Computed values

[HSE06] Li(H2SO4)3(HSO4) (space group P1, #1): theoretical band gap = 8.2 eV
[HSE06] Y3PS6 (space group Cmc21, #36): theoretical band gap = 2.4 eV
[HSE06] BaPdF6 (space group R-3m): theoretical band gap = 4.3 eV
[HSE06] MgZrPdGa (space group F-43m): theoretical band gap = 0.0 eV
[HSE06] ordered NaBa0.5Sr0.5Br3 (space group R3, #146): theoretical band gap = 5.6 eV
[HSE06] RbSc(SeO3)(SeO4) (space group R-3m, #166): theoretical band gap = 5.5 eV
[MN12-SX] CoGe2 (space group Cmce, #64): theoretical band gap = 0.0 eV; vs measured: CoGe2 (phase not stated): band gap = 0 eV (metallic, no gap)
[HSE06] ordered Mg0.75Hg0.25Te (space group I-42m, #121): theoretical band gap = 2.3 eV
[HSE06] Rb2BiPuSe4 (space group P2/m, #10): theoretical band gap = 1.9 eV
[r²SCAN+rVV10] ordered Ta1.5Nb0.5WAg (space group Pmm2, #25): theoretical band gap = 0.0 eV
[HSE06] CaZnSi (space group P4/nmm, #129): theoretical band gap = 0.0 eV
[DD-RSH-CAM with spin-orbit coupling] MoSi2-type OsAl2: theoretical band gap = 0.8 eV
[r2SCAN] SrMg4Ag (space group Pmma, #51): theoretical band gap = 0.0 eV
[HSE06] Y3ScSe6 (space group R-3, #148): theoretical band gap = 2.9 eV
[PBEsol] ordered Ga0.25In0.5Al0.25N (space group I-4, #82): theoretical band gap = 1.0 eV
[HSE06] NiSi3P3 (space group P21, #4): theoretical band gap = 0.0 eV